## MgTe (No. 166), +0.5% biaxial strain in the (0001) plane
DFT-LDA results
lowest optical phonon at the zone centre (negative if imaginary): 64.30 cm⁻¹

## NbFe₂Ru (No. 216)
r²SCAN results
absorption of a small sphere in water (400 to 700 nm): 9.8 μm²/μm³
absorption of a small sphere in water (700 to 1350 nm): 3.5 μm²/μm³

## IrAu4Zn5 (P4/mmm)
r²SCAN results
reflectance (450 nm): 63 %
reflectance (550 nm): 65 %
reflectance (633 nm): 77 %
reflectance (650 nm): 78 %

## C₃₀H₃₀HgN₄ (No. 2)
r2SCAN+rVV10 results
electron mass (at 2° from the normal to the bc plane): 0.86 m_e
electron mass (at 4° from b): 1.9 m_e
electron mass (along c): 36 m_e

## Mg₃Ni₂PtIn₃ (No. 189)
r²SCAN results
interband ε2 (0.5 eV): 73
interband ε2 (0.75 eV): 56
interband ε2 (1 eV): 49
interband ε2 (1.25 eV): 34
interband ε2 (1.5 eV): 19
interband ε2 (2 eV): 19

## Os2Sb2TeS (P-1)
HSE results
energy of formation: -0.27 eV per atom

## Mg₂Ag₃Ga₂ (No. 71)
r²SCAN results
unscreened plasma energy of free electrons: 6.79 eV
least unscreened plasma energy over polarisations: 6.53 eV
lowest plasmon: 10.33 eV
plasmonic quality −ε1/ε2 at 633 nm: 1.0
sunlight absorbed by an opaque piece: 22 %
daylight through a 10 nm film: 22 %

## Mn7AuN2 (P4/mmm)
r²SCAN results
volume: 12.8 Å³ per atom

## La₃BiNTe (No. 11)
HSE results
theoretical band gap: 0.00 eV

## Nb₂AlC on Ge(110)
r²SCAN results
interface energy: 0.50 J/m²

## Y₂MnCoSi₂ (No. 115)
r²SCAN results
unscreened plasma energy of free electrons: 2.25 eV
least unscreened plasma energy over polarisations: 2.10 eV
lowest plasmon: 15.83 eV
sunlight absorbed by an opaque piece: 51 %
daylight through a 10 nm film: 32 %
width of hyperbolic range: 0.00 eV

## herbertsmithite (Cu₃Zn(OH)₆Cl₂)
r2SCAN shifted to the HSE06 gap results
refractive index at 589 nm (across c): 1.86
refractive index at 589 nm (along c): 1.77

## Y₂RuIr (No. 123), 193Ir Mössbauer spectroscopy
r²SCAN results
isomer shift against Ir metal (Ir): 1.21 mm/s

## ordered Ga₀.₅Al₀.₅P₀.₂₅As₀.₇₅ (No. 160)
GFN1-xTB (tight binding) results
remark: without LO-TO splitting
top optical phonon: 355 cm⁻¹

## RhPt₆In (No. 12)
r²SCAN results
states at the Fermi level: 1.05 per eV per atom

## CaAgSeF (No. 129), p-type carriers
HSE06 with spin–orbit coupling results
Seebeck coefficient at 300 K (doping 1e+18 per cm³): 556 μV/K
Seebeck coefficient at 300 K (doping 1e+19 per cm³): 360 μV/K
Seebeck coefficient at 300 K (doping 1e+20 per cm³): 185 μV/K
Seebeck coefficient at 300 K (doping 1e+21 per cm³): 81 μV/K

## C₁₃H₁₅ClN₄O₃ (No. 1)
HSE results
theoretical least direct gap: 4.59 eV
theoretical band gap with spin-orbit coupling: 4.57 eV

## HfSn₂GeO₈ (No. 71)
r²SCAN results
lattice constant a: 6.265 Å
lattice constant b: 6.629 Å
lattice constant c: 6.671 Å

## Cd(0001) on In2O3(0001) (corundum structure)
r2SCAN+rVV10 with HSE06 band edges results
electron barrier: -0.46 eV

## La(OH)₂F (No. 11)
r²SCAN results
electrons per atom (filled shells, H 1s): 0.3
band centre from the valence band top (filled shells, H 1s): -4.75 eV
electrons per atom (filled shells, F 2p): 5.5
band centre from the valence band top (filled shells, F 2p): -2.77 eV

## SrCaFe2As2F2 (P4mm), at 300 K
r²SCAN results
lattice thermal conductivity: 5.6 W/(m K)
isotopically pure lattice thermal conductivity: 5.6 W/(m K)
lattice thermal conductivity in 100 nm grains: 4.0 W/(m K)
lattice thermal diffusivity: 2.5 mm²/s
isochoric heat capacity: 2.20 MJ/(m³ K)
heat capacity weighted anharmonic linewidth percent of frequency: 1.2

## Rb₃Ce₂USe₆ (No. 12)
HSE results
theoretical band gap: 1.21 eV

## Ta2MoO6 (P42/mnm)
r2SCAN+U results
mean Bader charge (Ta): 2.96 e
mean Bader charge (Mo): 1.69 e
mean Bader charge (O): -1.27 e

## SrLaTaVO₆ (No. 7)
r2SCAN+U results
largest atomic moment: 2.10 μB
magnetisation: 0.00 T
lead of parallel spins over the best other order: -23 meV per magnetic atom